V3AsTe3 (space group P63/m, no. 176), at 300 K by r²SCAN -> phonon frequency below which 50% of the heat is carried 36 cm⁻¹, phonon frequency below which 90% of the heat is carried 100 cm⁻¹
Ni2SnTe (space group P-6m2) by r²SCAN -> λ_dip (reflectance) 490 nm, reflectance at the local minimum of the reflection spectrum 43 %
La2RhSi2 (lanthanum rhodium silicide) (space group C2/m, no. 12) by r²SCAN -> G-modulus 27.9 GPa, Young's modulus (Y) 74.8 GPa, negative ratio of transverse to axial strain 0.34, density 6.21 g/cm³, bulk modulus 76.7 GPa, universal anisotropy index A^U 0.57
CoPd (space group R-3m), at 6 GPa by PBEsol+SOC -> density of states N(E) averaged over approximately EF ± 0.2 eV 1.042 states/eV per atom, largest atomic spin magnetic moment 1.856 μB, maximum absolute local orbital moment 0.096 μB; vs lab value: CoPd (phase not stated) at ambient pressure: ordered moment = 2 μB (for Co, neutron diffraction)
Sr2CdZrS5 (strontium cadmium zirconium sulfide) (space group Cmc21, no. 36) by r²SCAN -> Cd–S nearest-neighbor distance 2.43 Å, Zr–S nearest-neighbor distance 2.50 Å, Sr–S nearest-neighbor distance 2.94 Å
HfTiVTe6 (space group P3m1), +1.6% biaxial strain in the (0001) plane, other dimensions held by rev-vdW-DF2 -> density of states N(E) averaged over approximately EF ± 0.2 eV 0.579 states/eV per atom, spin polarisation in the vicinity of the Fermi level 41.03 %, largest atomic spin magnetic moment 1.409 μB, energy difference ΔE with respect to the unstrained lattice 4.176 meV/atom, direction-averaged in-plane stress σip (positive for tension) 1.480 GPa
Rb2KBiF6 (space group Fm-3m) by r²SCAN -> ⟨q_Bader⟩(Rb) 0.93 e, ⟨q_Bader⟩(K) 0.88 e, ⟨q_Bader⟩(Bi) 2.20 e, ⟨q_Bader⟩(F) -0.82 e
Sr2BiI (space group P4/mmm) by WC -> second-order elastic constant C44 8.77 GPa, Poisson's ratio νH in the Hill approximation 0.284, isotropic aggregate VP 3.078 km/s, speed of sound (shear waves, polycrystal) 1.690 km/s, Debye characteristic temperature from elastic data 167.5 K
BaGa2Te2Se2 (space group Cccm, no. 66) by TASK -> theoretical difference between the minimum direct gap and the fundamental gap with the TASK functional 0.08 eV
intermetallic Mn13Ga9 (space group C2/m, no. 12) by r²SCAN -> ⟨V_Bader⟩(Mn) 13.1 Å3, ⟨V_Bader⟩(Ga) 17.2 Å3
CCl4 (space group P21/c) by r2SCAN+rVV10 -> stiffness matrix element C46 -1.1 GPa
PdIn5S8 (palladium indium sulfide) (space group F-43m, no. 216) by r²SCAN -> plasma frequency 1.33 eV, root-mean-square Fermi velocity 2.02 ×10⁵ m/s, ρ0λ product 63.6 ×10⁻¹⁶ Ω m², spin polarization P of the electric current -90 %
Zr3Ta3N (zirconium tantalum nitride) (space group Fd-3m, no. 227) by r²SCAN -> reflectivity for light of wavelength 450 nm 56 %, reflectivity for light of wavelength 550 nm 53 %, reflectivity for light of wavelength 633 nm 56 %, reflectivity for light of wavelength 650 nm 57 %
intermetallic PdNiInSn (space group P4mm, no. 99) by LAK -> density of states N(E) averaged over approximately EF ± 0.2 eV 0.360 states/eV per atom, average Fermi velocity 6.816 10⁵ m/s
CaCu6O8 (calcium copper oxide) (space group Fm-3m, no. 225), temperature: 300 by Boltzmann equation in r2SCAN+U -> mode-averaged phonon linewidth normalized by frequency at 300 K in r2SCAN with a Hubbard U correction 0.9 %, relative contribution of phonon coherences to the lattice thermal conductivity at 300 K (BTE, r2SCAN+U) 1.86 %
Fe3Al2Si3O12 (space group Cc, no. 9) by r2SCAN+U -> frequency of the highest phonon mode 1040 cm⁻¹, arithmetic mean of the phonon frequencies 465 cm⁻¹, Debye temperature from the first moment of the phonon density of states 892 K, largest gap in the vibrational density of states (VDOS) 167 cm⁻¹, ZPVE 86.5 meV/atom, constant-volume specific heat (Cv, 298 K) 0.669 J/(g K)